DFT results

Q: What does MACE-MPA-0 (machine-learned potential) give for TaNbAgCo₃ (space group R3m)?
A: The unit-cell volume (hexagonal axes) is 251.9 Å³, the number of formula units Z is 3 and the volume per atom is 14.00 Å³.

Task: estimate the PET-OMAD-S (machine-learned potential) result for PtSn₄ (space group Ccce).
Answer: volume of the unit cell 468.2 Å³ and number of atoms in the cell 20

Task: estimate the r2SCAN+rVV10 result for FeHfTe (space group F-43m).
Answer: conventional cell volume 215.8 Å³, number of formula units Z 4 and volume per atom 17.98 Å³

Q: What does EAM (force field) give for AgAl3 (space group Pmmn)?
A: The volume of the unit cell (Z = 2) is 133.3 Å³.

Task: estimate the r2SCAN meta-GGA result for Al₂Se₂S (space group Cc).
Answer: volume of the conventional unit cell (20 atoms) 487.8 Å³ and volume per atom 24.39 Å³

Task: estimate the r2SCAN+rVV10 result for CsPd₂AlGe (space group P4/nmm).
Answer: unit cell volume (10 atoms) 249.9 Å³

Task: estimate the DFT-LDA result for CsRbPb₂Br₆ (space group Pmn2₁).
Answer: cell volume 665.0 Å³ and number of atoms in the cell 20

Task: estimate the HSE06 hybrid DFT result for CaTiP₂O₈ (space group C2/m).
Answer: unit cell volume 295.4 Å³ and number of formula units Z 2

Task: estimate the rigid-ion Morse (force field) result for BaTiO₃ (space group Amm2) (remark: doubtful).
Answer: cell volume V (Z = 2) 128.3 Å³

Q: What does r2SCAN meta-GGA give for Cs₂RbCoO₆ (space group Fm-3m) (remark: doubtful)?
A: The volume of the conventional unit cell (40 atoms) is 764.8 Å³ and the volume per atom is 19.12 Å³.

Q: What does PBE+D3(BJ) give for ZrTe₂ (space group P-3m1)?
A: The cell volume is 85.12 Å³ and the number of formula units Z is 1.

Q: What does HSEsol give for BaCaGa4O8 (space group P-31m)?
A: The unit-cell volume is 187.3 Å³ and the number of atoms in the cell is 14.

Task: estimate the HSE06 hybrid DFT result for Mg6SSe5 (space group C2/m).
Answer: unit-cell volume 475.5 Å³, number of formula units Z 2 and volume per atom 19.81 Å³

Q: What does PET-MAD-S 1.6 (machine-learned potential) give for Ag₄Sn₂Se₅ (space group R-3m)?
A: The cell volume V (hexagonal axes) is 837.0 Å³ and the number of formula units Z is 3.

Task: estimate the HSE06 hybrid DFT result for Mg₄Pt₂PdCu (space group R-3m).
Answer: unit cell volume (hexagonal axes, Z = 3) 375.5 Å³

Task: estimate the r2SCAN meta-GGA result for Sr2CrRuO6 (space group Fm-3m).
Answer: unit cell volume (Z = 4) 468.8 Å³ and volume per atom 11.72 Å³